HfCo4Al3 in P4/mmm by DFT (r2SCAN) => states at Fermi level with spin-orbit coupling 0.24 per eV per atom, cohesive energy with spin-orbit coupling 4.92 eV/atom
rhombohedral Na4Cr3USe8 in R-3m, no. 166 by DFT (r2SCAN) => states at Fermi level with spin-orbit coupling 0.21 per eV per atom
orthorhombic W5Ir6Pt in Immm, no. 71 by DFT (r2SCAN) => states at Fermi level with spin-orbit coupling 0.48 per eV per atom, cohesive energy with spin-orbit coupling 7.05 eV/atom
tetragonal Ta4FePt in P4/mcc, no. 124 by DFT (r2SCAN) => states at Fermi level with spin-orbit coupling 0.86 per eV per atom, cohesive energy with spin-orbit coupling 6.89 eV/atom
Ir2AuB2 in I4/mmm by DFT (r2SCAN) => states at Fermi level with spin-orbit coupling 0.27 per eV per atom
Y7SbSe5 in Cmcm by r2SCAN+rVV10 => states at Fermi level with spin-orbit coupling 0.46 per eV per atom
SrRhPt2Ga4 in R-3m by DFT (r2SCAN) => states at Fermi level with spin-orbit coupling 0.49 per eV per atom
hexagonal Hf2CoAs2 in P63/mmc, no. 194 by DFT (r2SCAN) => states at Fermi level with spin-orbit coupling 0.27 per eV per atom
orthorhombic Lu5Re2C7 in Cmmm, no. 65 by DFT (r2SCAN) => states at Fermi level with spin-orbit coupling 0.19 per eV per atom
orthorhombic RbCuAmS3 in Cmcm, no. 63 by r2SCAN+rVV10 => states at Fermi level with spin-orbit coupling 0.43 per eV per atom
Li2RhNpO6 in P21/c by DFT (r2SCAN) => states at Fermi level with spin-orbit coupling 0.17 per eV per atom
monoclinic MoTe2 by r2SCAN+rVV10 => states at Fermi level with spin-orbit coupling 0.19 per eV per atom
monoclinic Ca2YMgTe4 in P2/m, no. 10 by r2SCAN+rVV10 => states at Fermi level with spin-orbit coupling 0.32 per eV per atom
hexagonal Ca3PtGa3Sn2 in P-62m, no. 189 by DFT (r2SCAN) => states at Fermi level with spin-orbit coupling 0.26 per eV per atom
Na2Cu2PuTe4 in C2/m by r2SCAN+rVV10 => states at Fermi level with spin-orbit coupling 0.39 per eV per atom
monoclinic Tl2CeSnTe4 in P2/m, no. 10 by r2SCAN+rVV10 => states at Fermi level with spin-orbit coupling 0.91 per eV per atom
tetragonal Sc8SnSb5 in I-4, no. 82 by DFT (r2SCAN) => states at Fermi level with spin-orbit coupling 0.46 per eV per atom
Cs5Au3F in I4/mcm by DFT (r2SCAN) => states at Fermi level with spin-orbit coupling 0.57 per eV per atom
tetragonal Y3Au2Al in P4/mmm, no. 123 by DFT (r2SCAN) => states at Fermi level with spin-orbit coupling 0.49 per eV per atom
Au6Ga2Al in C2/m by DFT (r2SCAN) => states at Fermi level with spin-orbit coupling 0.32 per eV per atom
cubic TiCoIrGa in F-43m, no. 216 by DFT (r2SCAN) => states at Fermi level with spin-orbit coupling 0.31 per eV per atom
Y4ScSb5 in I4/m by r2SCAN+rVV10 => states at Fermi level with spin-orbit coupling 0.12 per eV per atom
orthorhombic NiSnGe in Pnma, no. 62 by DFT (r2SCAN) => states at Fermi level with spin-orbit coupling 0.37 per eV per atom
monoclinic TaPt8Ga2 in C2/m, no. 12 by DFT (r2SCAN) => states at Fermi level with spin-orbit coupling 0.67 per eV per atom
tetragonal BaSnAs2 in I4/mcm, no. 140 by r2SCAN+rVV10 => states at Fermi level with spin-orbit coupling 0.02 per eV per atom
tetragonal TlCu2Te2 in I4/mmm, no. 139 by DFT (r2SCAN) => states at Fermi level with spin-orbit coupling 0.35 per eV per atom
orthorhombic Ce2AuP3 in Pnma, no. 62 by DFT (r2SCAN) => states at Fermi level with spin-orbit coupling 0.38 per eV per atom
Ti2Mn2Ir2GaGe in P-4m2 by DFT (r2SCAN) => states at Fermi level with spin-orbit coupling 0.69 per eV per atom
monoclinic Hf2ZrNiPd3As4 in Pm, no. 6 by DFT (r2SCAN) => states at Fermi level with spin-orbit coupling 0.09 per eV per atom
orthorhombic CuMnSnS4 in Imma, no. 74 by DFT (r2SCAN) => states at Fermi level with spin-orbit coupling 0.29 per eV per atom
hexagonal SrPt3Ga2 in P6/mmm, no. 191 by DFT (r2SCAN) => states at Fermi level with spin-orbit coupling 0.20 per eV per atom
tetragonal LaPt3P in I4mm, no. 107 by DFT (r2SCAN) => states at Fermi level with spin-orbit coupling 0.48 per eV per atom, cohesive energy with spin-orbit coupling 5.62 eV/atom